DFT results

Q: What does a relaxation time of 10 fs in r²SCAN with spin-orbit coupling give for SrSiH6 (R-3m) (temperature: 600, doping: 21)?
A: The (S²σ)_max for electron doping (CRTA, τ = 10 fs, T = 600 K) is 7.4 μW/(cm K²) and the p-type power factor maximised over carrier concentration at 600 K for a 10 fs scattering time is 98.8 μW/(cm K²).

Task: estimate the a relaxation time of 10 fs in r²SCAN with spin-orbit coupling result for LiBeP (P4/nmm) (temperature: 600, doping: 20).
Answer: (S²σ)_max for electron doping (CRTA, τ = 10 fs, T = 600 K) 57.7 μW/(cm K²) and p-type power factor maximised over carrier concentration at 600 K for a 10 fs scattering time 52.3 μW/(cm K²)

Task: estimate the a relaxation time of 10 fs in r²SCAN with spin-orbit coupling result for ScSeCl (Pmmn) (temperature: 600, doping: 21).
Answer: (S²σ)_max for electron doping (CRTA, τ = 10 fs, T = 600 K) 44.2 μW/(cm K²) and p-type power factor maximised over carrier concentration at 600 K for a 10 fs scattering time 15.1 μW/(cm K²)